Calculated properties

According to DFT-r2SCAN, BGa2N2P [Imm2] has a unit-cell volume (Z = 2) of 139.6 Å³.

At the WC level, BiLaO3 [C2/m] shows a unit-cell volume (Z = 4) of 360.3 Å³.

According to SevenNet-0+D3(BJ) (machine-learned potential), Rb2Cu2Ti2PN3 [Fmm2] has a unit-cell volume of 747.0 Å³ and a number of formula units Z of 4.

At the SevenNet-l3i5 (machine-learned potential) level, Mg8Ni3Rh [C2/m] shows a unit-cell volume of 407.5 Å³ and a number of atoms in the cell of 24.

According to DFT (LDA), orpiment (arsenious sulfide) [P2_1/c] has a unit-cell volume (Z = 4) of 413.2 Å³.

At the DFT-r2SCAN level, dipotassium hexafluoronickelate [Fm-3m] shows a unit-cell volume of 518.0 Å³ and a number of atoms in the cell of 36.

According to DFT-PBEsol, AlCoCuMn [P4mm] (remark: not the ground state) has a unit-cell volume of 48.16 Å³ and a number of atoms in the cell of 4.

At the DFT (LDA) level, Sn5Ge4Pb3 [Cm] shows a unit-cell volume of 720.3 Å³ and a number of atoms in the cell of 24.